{"formula": "FeGaI6", "sg": "Cm", "case": "at 0.5 GPa", "xc": "r2SCAN+D3(BJ)", "largest on-site spin moment [μB]": 3.679}